Within r2SCAN+rVV10, the 119Sn Mössbauer spectrum of C10H40Mn2N10S6Sn2 (P-1) is found to have a chemical isomer shift of tin relative to SnO2 or CaSnO3 of 1.31 mm/s, an electric quadrupole splitting at the tin nucleus of -1.10 mm/s, an electric field gradient (EFG) V_zz at tin nuclei of 12.1 ×10²¹ V/m² and an asymmetry parameter η of the Sn EFG tensor of 0.79.
EuFe4Sb12 (Im-3) was studied in r2SCAN, where its phonon cutoff frequency equals 263 cm⁻¹, its phonon band center equals 145 cm⁻¹, its Debye temperature θ_D from the average phonon frequency equals 278 K, its max. phononic bandgap width equals 68 cm⁻¹, its E_ZPE equals 26.9 meV per atom and its heat capacity per unit mass at constant volume and 298 K equals 0.220 kJ/(kg K).
AcB12H12 (P31c) was studied in r2SCAN, where its Ac local moment equals 0.11 μ_B.
Within HSE03, AuCMnSc2 (P4/mmm) (P = 4 GPa) (remark: not the ground state) is found to have a lowest optical phonon frequency at Γ (imaginary shown as negative) of 86.70 cm⁻¹.